With r2SCAN+U, we obtain for Ca2Cr3O8 (P-1) a Cr–O nearest-neighbor distance of 1.79 angstrom and a Ca–O nearest-neighbor distance of 2.30 angstrom.
With r²SCAN, we obtain for Cs2Sb4O7 (P-1) a Sb–O nearest-neighbor distance of 1.95 angstrom and a Cs–O nearest-neighbor distance of 2.93 angstrom.
Calculations on Rb2Zn5As4 (No. 63) with r²SCAN yield a Zn–As nearest-neighbor distance of 2.48 angstrom and a Rb–As nearest-neighbor distance of 3.43 angstrom.
Calculations on Pd5Ge3 (No. 15) with r²SCAN yield a Pd–Ge nearest-neighbor distance of 2.49 angstrom.
With r²SCAN, we obtain for CrNi6Sn (No. 123) a Cr–Ni nearest-neighbor distance of 2.48 angstrom, a Ni–Ni nearest-neighbor distance of 2.48 angstrom and a Ni–Sn nearest-neighbor distance of 2.56 angstrom.
Calculations on RaPtCl5 (No. 15) with r2SCAN+rVV10 yield a Pt–Cl nearest-neighbor distance of 2.31 angstrom and a Ra–Cl nearest-neighbor distance of 3.25 angstrom.
Calculations on LaYSe3 (Pmmn) with r2SCAN+rVV10 yield an Y–Se nearest-neighbor distance of 2.87 angstrom and a La–Se nearest-neighbor distance of 2.92 angstrom.
With r2SCAN+rVV10, we obtain for C18H24N10O12Zn (No. 2) an O–H nearest-neighbor distance of 0.99 angstrom, a N–H nearest-neighbor distance of 1.02 angstrom, a C–H nearest-neighbor distance of 1.08 angstrom, a C–O nearest-neighbor distance of 1.25 angstrom, a N–N nearest-neighbor distance of 1.31 angstrom and a C–N nearest-neighbor distance of 1.32 angstrom.